{"compound": "LiClO3", "space_group": "Pmn21", "method": "r2SCAN", "conventional cell volume [Å³]": 510.0, "number of formula units Z": 8}
{"compound": "Ce4US10", "space_group": "I4/m", "method": "r2SCAN", "unit cell volume (30 atoms) [Å³]": 701.7}
{"compound": "RuSc5", "space_group": "P-1, triclinic", "method": "HISS", "cell volume (Z = 1) [Å³]": 134.8, "volume per atom [Å³]": 22.47}
{"compound": "RuMo", "space_group": "P4/nmm, tetragonal", "method": "LDA", "cell volume (Z = 2) [Å³]": 58.01}
{"compound": "PbGe2Si3C3Sn3", "space_group": "Cm", "method": "r2SCAN", "unit-cell volume [Å³]": 478.0, "number of atoms in the cell": 24}
{"compound": "WAlO4", "space_group": "Cmmm", "method": "PBEsol", "cell volume (Z = 2) [Å³]": 119.3}
{"compound": "Sc2Fe2Ba3P2O5", "space_group": "I4/mmm, tetragonal", "method": "r2SCAN", "volume of the conventional unit cell [Å³]": 476.3, "number of atoms in the cell": 28}
{"compound": "TlAgSe", "space_group": "Pnma, orthorhombic", "method": "PET-MAD-S 1.6 (machine-learned potential)", "unit-cell volume [Å³]": 300.2, "number of atoms in the cell": 12}